At the r2SCAN meta-GGA level, CaPt4Au8 (I4/mmm) shows a nearest-neighbour bond length d(Pt–Au) of 2.72 Å and a nearest-neighbour bond length d(Ca–Au) of 3.06 Å.
According to r2SCAN meta-GGA, IrPt₂Sn₄ (R3̄m, rhombohedral) has a G-modulus of 44.5 GPa, an E-modulus of 120 GPa, a Poisson's ratio σ of 0.35, a theoretical density of 11.9 g/cm³, a K of 130 GPa and an A^U of 0.35.
According to r2SCAN meta-GGA, Ta₇Mo (R3̄m, rhombohedral) has a plasma frequency of 5.86 eV, an RMS Fermi velocity of 4.67 ×10⁵ m/s, a ρλ of 7.30 ×10⁻¹⁶ Ω m², a lowest plasma frequency ωp of 5.68 eV, a highest plasma frequency ωp in any direction of 6.19 eV and a resistivity scaling figure of merit ρλ for the best axis of 6.95 ×10⁻¹⁶ Ω m².
According to r2SCAN+U, Mn8O10Cl3 (P1) has an electron density-of-states effective mass of 7.3 m_0, a Nc at 300 K of 4.9e+20 per cm³, an energy offset of the next same-spin conduction band of 0.01 eV, a hole effective mass of 37 m_0, a hole density-of-states effective mass of 11 m_0 and an effective density of states in the valence band at 300 K of 9.5e+20 per cm³.
At the r2SCAN meta-GGA level, TiOs2Ge (Fm-3m) shows a theoretical density of 14.77 g/cm³, a nearest-neighbor distance averaged over all atoms of 2.635 Å, a length of lattice vector a of 6.084 Å and an avg. NN distance at the Os site (8 neighbors) of 2.635 Å.
According to HSE06 hybrid DFT, Sr2MnBr6 (R-3) has a net magnetization of 0.56 μB/atom.
At the r2SCAN+rVV10 level, ZrSnTe10 (Amm2) (at 4 GPa) shows a length of lattice vector a of 12.40 Å, a unit cell dimension b of 3.995 Å, a cell length c of 14.67 Å, a theoretical density of 6.787 g/cm³, a nearest-neighbor distance averaged over all atoms of 2.946 Å and a shortest center-to-vertex distance in the Te coordination polyhedron of 2.880 Å.
At the r2SCAN meta-GGA level, Rb₄BaPu₃O₁₂ (Im3̄m, cubic) shows a magnetic moment on the plutonium atom of 1.92 μ_B.
According to r2SCAN meta-GGA, CuHg₂InS₄ (Pmn2₁, orthorhombic) (remark: may be too low, without LO-TO splitting) has a phonon cut-off frequency ν_max of 317 cm-1.
According to r2SCAN+U+rVV10, Tl6Fe3Cl14 (P1) has an E_hull of 23 meV per atom, a theoretical density of 4.74 g/cm³ and a DFT+SOC formation energy of -1.095 eV per atom.
At the r2SCAN with HSE06 band edges level, a Zn_Ga center in AgZn₂GaO₄ (I4̄2m, tetragonal) (host decomposition products as atomic reservoirs) shows an energy of formation for net charge +1 with the electron chemical potential at the VBM of 0.96 eV, an energy of formation for net charge 0 with the electron chemical potential at the VBM of 0.82 eV and an energy of formation for net charge -1 with the electron chemical potential at the VBM of 1.88 eV.
At the r2SCAN+rVV10 level, C8H10BaN4O8 (P-1) shows an electron density-of-states effective mass of 2.5 m_0, a Nc at 300 K of 9.8e+19 per cm³, a splitting between the lowest and second-lowest conduction bands of 0.18 eV, a hole effective mass of 22 m_0, a hole density-of-states effective mass of 17 m_0 and an effective density of states in the valence band at 300 K of 1.7e+21 per cm³.
Experiment gives unstrained Cu2CdGeS4 (orthorhombic, Pmn21) a band gap of 2.05 eV. At the N12 level, wurtzite-stannite Cu₂CdGeS₄ (Pmn2₁, orthorhombic) (biaxially strained by +1% in the (010) plane, cell otherwise fixed) shows a computed bandgap energy of 0.71 eV.
At the r2SCAN meta-GGA level, C15 ZrW₂ shows a K0 of 222 GPa.
At the DFT-LDA level, CaLa₃Te₄ (Cmmm, orthorhombic) shows a theoretical density of 6.40 g/cm³, an energy above the lowest-energy combination of other phases of 21 meV per atom and a density of states at the Fermi level of 0.55 per eV per atom.
When MnPd (CuAuI type, P4/mmm) at ambient pressure is measured, the ordered moment is 4.4 μB (for Mn, 298 K, neutron diffraction). According to DFT (PBEsol), MnPd (P4/mmm, tetragonal) (6 GPa) (remark: not the ground state) has an avg. Fermi velocity vF of 5.242 10⁵ m/s, a degree of spin polarisation around EF of -44.13 % and a largest local magnetic moment (spin contribution) of 3.676 μ_B.
According to r2SCAN+rVV10, AgHg2AlTe4 (I-42m) (at 300 K) has a cubic anharmonic force as a percentage of the harmonic force at classical thermal displacements of 25, a four-phonon percentage of the total scattering rate of heat-carrying phonons of 40 and a percentage contribution of tunneling to thermal conductivity of 18.
At the HSE06 hybrid DFT level, HgMg₄Se₄Te (Imm2, orthorhombic) shows a lowest q = 0 optical phonon frequency ν_opt (minus sign if imaginary) of 30.27 cm-1.
At the r2SCAN + spin-orbit coupling level, CdZnSe2 (P-4m2) shows an a-axis electrical conductivity per relaxation time σ/τ of the undoped material at 900 K of 0.0023 ×10¹⁸ per Ω m s and an intrinsic electrical conductivity in the c direction divided by the relaxation time at 900 K of 0.0021 ×10¹⁸ per Ω m s.
At the HSE06 hybrid DFT level, ZnRh₃O₆ (Cmmm, orthorhombic) shows a computed bandgap energy of 0.00 eV.
At the r2SCAN + spin-orbit coupling level, luzonite-type In₀.₂₅Ga₀.₇₅N shows an electrical conductivity per relaxation time σ/τ of the undoped material at 900 K of 0.0024 ×10¹⁸ per Ω m s.
At the r2SCAN meta-GGA level, CaTaO₂N (P2₁/c, monoclinic) shows an average volume per atom of 12.2 Å3/atom.
According to r2SCAN meta-GGA, LaFe₅Ga₇ (Imm2, orthorhombic) has an average QTAIM charge of La of 1.36 e, an average QTAIM charge of Fe of -0.03 e and an average QTAIM charge of Ga of -0.17 e.
According to HSE06 hybrid DFT, LaAg2TeO6 (P21/c) has a computed bandgap energy of 0.00 eV.
According to r2SCAN meta-GGA, thiospinel NiRh₂S₄ has a reflectance at 589 nm of 45.36 %, a n(589 nm) of 3.837, a 589 nm extinction coefficient of 2.166, a n(193 nm) of 1.738 and a 193 nm extinction coefficient of 1.545.
According to r2SCAN meta-GGA, WNF (P4/nmm, tetragonal) has a theoretical density of 8.38 g/cm³, an energy above the lowest-energy combination of other phases of 168 meV per atom, a cohesive energy per atom of 5.82 eV per atom and a density of states at the Fermi level of 0.18 per eV per atom.
According to r2SCAN meta-GGA, CaSF (Cmce, orthorhombic) (temperature: 300 K) has a cubic anharmonic force as a percentage of the harmonic force at classical thermal displacements of 20, a four-phonon percentage of the total scattering rate of heat-carrying phonons of 10 and a percentage contribution of tunneling to thermal conductivity of 12.
At the r2SCAN+rVV10 level, Ag₂CdSiSeS₃ (Cm, monoclinic) shows a K0 of 60 GPa.
At the r2SCAN meta-GGA level, CsLiTeCl₆ (P312, trigonal) (2 GPa) shows an average volume per atom of 30.1 Å3/atom.
At the r2SCAN meta-GGA level, Ni₂Rh₂Zn (C2/m, monoclinic) shows a plasma frequency of 3.97 eV, an RMS Fermi velocity of 3.08 ×10⁵ m/s, a ρλ of 12.3 ×10⁻¹⁶ Ω m², a lowest plasma frequency ωp of 3.11 eV, a highest plasma frequency ωp in any direction of 4.82 eV and a resistivity scaling figure of merit ρλ for the best axis of 9.80 ×10⁻¹⁶ Ω m².
According to r2SCAN+rVV10, amorphous SiO₂-P₂O₅ (molar ratio 83:17) (remark: a learned potential made the glass) has a cv (harmonic, 500 K) of 0.963 J g⁻¹ K⁻¹ and a cv (harmonic, 600 K) of 1.03 J g⁻¹ K⁻¹.
At the r2SCAN+rVV10 with HSE06 band edges level, Au₂O₃(010) [Fdd2]/CuGaS₂(110) [I4̄2d] shows a barrier height for holes going from Au₂O₃ to CuGaS₂ of -1.01 eV and a barrier height for electrons going from CuGaS₂ to Au₂O₃ of -0.697 eV.